DFT results

film of a-Si0.7Y0.3O1.85 on 4H-SiC by r²SCAN with hybrid band edges (remark: a learned potential made the glass) -> hole barrier 2.71 eV
YSi2(11-20) (P6/mmm)/Sb2TeSe2(0001) (R3m) interface by r²SCAN+rVV10 with HSE06 band edges (remark: this method failed a lab check: a barrier's change between two metals on one substrate) -> hole barrier 0.719 eV
Yb3Ge5/Ge(100) stack by r²SCAN with HSE06 band edges -> hole barrier 0.397 eV
Fe3Si/CdS(000-1) stack by r²SCAN with HSE06 band edges (remark: this method failed a lab check: a barrier's change between two contacts on one III–V crystal; this method failed a lab check: a barrier's change between two nitrides or other such compounds on Si or Ge) -> hole barrier 2.05 eV